Calculated properties

We ran PBE+D3(BJ) on Bi₂S₃ (R3̄m) and found that its unit-cell volume (hexagonal axes) is 381.2 Å³ and its number of atoms in the cell is 15.
We ran DFT-PBEsol on ErTaC₂ (R3̄m) and found that its unit-cell volume (hexagonal axes, 12 atoms) is 149.1 Å³.
When TiMoRu2 (P4/mmm) is calculated with WC, the volume of the unit cell (4 atoms) is 57.35 Å³ and the volume per atom is 14.34 Å³.
We ran DFT-PBEsol on SnO₂ (Ama2) and found that its volume of the unit cell (Z = 8) is 535.6 Å³.
We ran PET-OMat-S (machine-learned potential) on HfVGe₄ (C2/m) and found that its conventional cell volume (12 atoms) is 198.5 Å³.
We ran r2SCAN+D4 on NbO₂Br (Pnma) and found that its unit cell volume (Z = 4) is 280.8 Å³ and its volume per atom is 17.55 Å³.
When Ba₃MgAg₂ (P4/mmm) is calculated with r2SCAN+SOC, the unit cell volume (Z = 1) is 219.1 Å³ and the volume per atom is 36.51 Å³.
We ran r2SCAN+rVV10 on NbI₂Br₂ (C2/m) and found that its unit cell volume (20 atoms) is 650.4 Å³.
When CoNiSn₂ (P3̄m1) is calculated with PET-OMat-S (machine-learned potential), the volume of the conventional unit cell is 69.39 Å³ and the number of formula units Z is 1.
We ran rMS-RPBEl on Mg₃ZnO₄ (P4/mmm) and found that its volume of the conventional unit cell is 78.34 Å³ and its number of formula units Z is 1.
When RuOsB₂ (P6̄m2) is calculated with DFT (r2SCAN), the volume of the conventional unit cell is 40.76 Å³, the number of formula units Z is 1 and the volume per atom is 10.19 Å³.
We ran SCAN on LaSnPb₂ (P4/mmm) and found that its unit cell volume is 115.9 Å³ and its number of atoms in the cell is 4.
We ran DFT-PBEsol on SnGe4Pb (P3m1) and found that its volume of the conventional unit cell (6 atoms) is 166.0 Å³.
When LiCu2BiS4 (I-42m) is calculated with r2SCAN+SOC, the volume of the unit cell is 334.5 Å³ and the number of atoms in the cell is 16.
When Fe₂Ni₂O (Cmmm) is calculated with DFT-PBEsol, the unit-cell volume is 105.8 Å³ and the number of formula units Z is 2.
When Cd4Hg2SeSTe4 (C2) is calculated with Stillinger-Weber (force field), the cell volume is 750.4 Å³ and the number of atoms in the cell is 24.
When Y₂FePt₃ (R3̄m) is calculated with DFT (r2SCAN), the unit cell volume (hexagonal axes, 18 atoms) is 328.5 Å³ and the volume per atom is 18.25 Å³.
When BaMg2GaO4F (I4/mcm) is calculated with DFT-PBEsol, the unit cell volume (Z = 4) is 421.4 Å³.
We ran SevenNet-0 (machine-learned potential) on MgZnO₂ (R3̄m) and found that its unit cell volume (hexagonal axes) is 119.1 Å³ and its number of atoms in the cell is 12.
We ran DFT (r2SCAN) on Co2IrAl4 (I4/mmm) and found that its conventional cell volume (Z = 2) is 191.4 Å³ and its volume per atom is 13.67 Å³.
When HgNiMn₂O₆ (Cmcm) is calculated with r2SCAN+U, the cell volume is 484.4 Å³ and the number of atoms in the cell is 40.
We ran DFT (r2SCAN) on Ni8Sn (I4/mmm) and found that its cell volume (Z = 2) is 206.0 Å³ and its volume per atom is 11.44 Å³.
When CdCaTe2 (P4/mmm) is calculated with HISS, the conventional cell volume (4 atoms) is 121.2 Å³ and the volume per atom is 30.31 Å³.
We ran DFT-PBEsol on HfAu3 (Pmmn) and found that its volume of the conventional unit cell is 140.2 Å³ and its number of atoms in the cell is 8.